r2SCAN run on orthorhombic Y2FeSi2 in Immm, no. 71 finished: largest sphere-integrated spin magnetic moment = 2.46 μ_B
r²SCAN+rVV10 run on orthorhombic Cs2Mn3Se4 in Ibam, no. 72 finished: largest sphere-integrated spin magnetic moment = 4.22 μ_B, total energy of the lowest non-AM ordering minus that of the lowest AM ordering = -123 meV per magnetic atom